{"formula": "IrAl₂", "sg": "Cmcm", "xc": "MACE-MPA-0 (machine-learned potential)", "unit-cell volume (36 atoms) [Å³]": 549.6, "volume per atom [Å³]": 15.27}
{"formula": "ThRe₄Si₂", "sg": "Pnnm", "xc": "r²SCAN", "unit-cell volume (Z = 4) [Å³]": 469.3}
{"formula": "TlSbO₃", "sg": "R3̄", "xc": "PBEsol", "unit-cell volume (hexagonal axes, Z = 6) [Å³]": 531.2, "volume per atom [Å³]": 17.71}
{"formula": "BiInS₃", "sg": "Pnma", "xc": "r2SCAN+rVV10", "unit-cell volume (20 atoms) [Å³]": 477.6}